We ran PET-OMat-S (machine-learned potential) on ZrIn2Al [#139] and found that its unit-cell volume is 168.1 Å³ and its number of formula units Z is 2.

When delafossite CuNbN2 is calculated with PET-OMAD-S (machine-learned potential), the volume of the conventional unit cell (hexagonal axes, Z = 3) is 146.2 Å³.

We ran DFT (r2SCAN) on Th2VN3 [Immm] and found that its volume of the unit cell is 177.6 Å³ and its number of atoms in the cell is 12.

When Ti2PtAl [#156] is calculated with r2SCAN+SOC, the volume of the unit cell is 64.07 Å³ and the number of formula units Z is 1.

When HfSnS4 [#164] is calculated with rev-vdW-DF2, the unit cell volume (12 atoms) is 270.4 Å³.

We ran DFT-PBEsol on Heusler Ni2MnSb and found that its unit cell volume (16 atoms) is 212.7 Å³ and its volume per atom is 13.29 Å³.

We ran DFT (r2SCAN) on Ti3V2N4 [#12] and found that its volume of the conventional unit cell is 179.4 Å³ and its number of formula units Z is 2.

We ran DFT (r2SCAN) on ScCoSn [#8] and found that its cell volume V (12 atoms) is 230.4 Å³ and its volume per atom is 19.20 Å³.

When SnSi4Ge [#8] is calculated with hybrid DFT (HSE06), the cell volume V (12 atoms) is 272.4 Å³.

We ran PBEsol+D3(BJ) on K2InH5 [#123] and found that its cell volume is 127.5 Å³, its number of atoms in the cell is 8 and its volume per atom is 15.94 Å³.

When SiBiSe3 [#148] is calculated with DFT (LDA), the volume of the conventional unit cell (hexagonal axes) is 770.3 Å³ and the number of formula units Z is 6.

When Al2B4N5Sb [#156] is calculated with PBE+D3(BJ), the cell volume V is 135.7 Å³ and the number of atoms in the cell is 12.

We ran DFT-PBEsol on VCo2Sn [Fm-3m] and found that its volume of the unit cell is 209.2 Å³ and its number of atoms in the cell is 16.

We ran hybrid DFT (HSE06) on BaMn2NAs [#107] (remark: doubtful: it relaxed to a cell whose proportions differ from the given one's by over 8%) and found that its volume of the unit cell (Z = 2) is 219.0 Å³.

We ran DFT (r2SCAN) on BaAl2GeSi [#156] and found that its unit cell volume is 122.7 Å³ and its number of formula units Z is 1.

We ran DFT (r2SCAN) on LaY3BiTe3 [#221] and found that its unit-cell volume (8 atoms) is 249.4 Å³ and its volume per atom is 31.18 Å³.

We ran revPBE on ZrGeO4 [I41/a] and found that its unit cell volume is 263.9 Å³, its number of atoms in the cell is 24 and its volume per atom is 11.00 Å³.

We ran HSEsol on W2Ti2GeSi7 [P4mm] and found that its volume of the conventional unit cell (12 atoms) is 163.0 Å³.

We ran r2SCAN+rVV10 on La2SiN2S2 [#2] and found that its unit cell volume is 889.1 Å³ and its number of atoms in the cell is 42.

We ran PET-MAD-S 1.6 (machine-learned potential) on B2Al3NP4 [#160] and found that its conventional cell volume (hexagonal axes, Z = 3) is 436.9 Å³ and its volume per atom is 14.56 Å³.

When YAu2In [#194] is calculated with MACE-MPA-0 (machine-learned potential), the cell volume (8 atoms) is 178.9 Å³.

When NdTaO4 [#4] is calculated with DFT-PBEsol, the volume of the unit cell is 316.3 Å³ and the number of atoms in the cell is 24.

We ran HSE12s on Zr4Ti2TaBi [#38] and found that its unit-cell volume (16 atoms) is 337.8 Å³.

When Ca2InO(OH)3 [#160] is calculated with DFT (r2SCAN), the unit cell volume (hexagonal axes) is 398.1 Å³, the number of atoms in the cell is 30 and the volume per atom is 13.27 Å³.